DFT (r2SCAN) gives Tl4GeBi2S in I-42m, No. 121 a theoretical density of 7.788 g/cc, a ⟨dNN⟩ of 2.793 angstrom, a unit-cell edge length a of 6.557 angstrom, a length of lattice vector c of 13.29 angstrom and an avg. NN distance at the Tl site (4 neighbors) of 2.855 angstrom.

DFT (PBEsol) predicts that MgCu2-type PrOs2 has a theoretical density of 15.50 g/cc, an energy relative to competing phases of 39 meV per atom and a N(EF) of 1.25 per eV per atom.

r2SCAN+rVV10 predicts that amorphous Al26.4Si11.3O62.3 (remark: a learned potential made the glass) has a density (d) of 2.934 g/cc, an elastic modulus of 117.253 GPa, a ⟨CN_cation⟩ of 4.435, a mean nearest-neighbour bond distance of 1.761 angstrom and a ΔE_form of -3.106 eV/atom.

DFT (r2SCAN) gives Ti3MoMn6Al2 in P3m1, No. 156 a theoretical density of 6.05 g/cc, a cohesive energy of the solid of 4.02 eV/atom and a N(EF) of 0.77 per eV per atom.

When GaTe (monoclinic, C2/m) is measured, the density is 5.44 g/cm³. r2SCAN+rVV10 gives GaTe in P-3m1, No. 164 a theoretical density of 5.38 g/cc, an energy relative to competing phases of 9 meV per atom and a cohesive energy of the solid of 3.18 eV/atom.

r2SCAN+rVV10 predicts that amorphous ITZO (Sn:Zn:In = 52:33:15) (remark: a learned potential made the glass) has a density (d) of 6.407 g/cc, an elastic modulus of 116 GPa, a ⟨CN_cation⟩ of 5.44, a mean nearest-neighbour bond distance of 2.069 angstrom and a ΔE_form of -1.71 eV/atom.

DFT (r2SCAN) gives C15 LaRu2 in Fd-3m, No. 227 (spin-restricted) a theoretical density of 10.02 g/cc, a cohesive energy of the solid of 5.61 eV/atom and a N(EF) of 1.106 per eV per atom.

DFT (r2SCAN) gives Hf2Fe9Ge4Si2 in R-3m a theoretical density of 8.79 g/cc, an energy relative to competing phases of 30 meV per atom, a cohesive energy of the solid of 4.96 eV/atom and a N(EF) of 0.40 per eV per atom.

DFT (PBEsol) predicts that YSc2Sb in Cmcm has a theoretical density of 5.07 g/cc, an energy relative to competing phases of 17 meV per atom and a N(EF) of 1.36 per eV per atom.

DFT (r2SCAN) predicts that ordered Hf1.5Ti4.5Sn3C4 in Pm, No. 6 has a theoretical density of 7.65 g/cc, a cohesive energy of the solid of 6.26 eV/atom and a N(EF) of 0.342 per eV per atom.

DFT (r2SCAN) gives ordered Zr0.5Hf0.25Ti0.25Si in Pm, No. 6 (periodic 1/1 multilayer) a theoretical density of 6.444 g/cc, a ⟨dNN⟩ of 2.563 angstrom, a unit-cell edge length a of 5.223 angstrom, a lattice constant b of 3.748 angstrom, a length of lattice vector c of 6.860 angstrom and a lattice parameter β (conventional cell) of 90.44 degrees.

DFT (r2SCAN) predicts that UReB4 in P-6m2 has a theoretical density of 12.46 g/cc, an energy relative to competing phases of 421 meV per atom, a cohesive energy of the solid of 6.45 eV/atom and a N(EF) of 0.47 per eV per atom.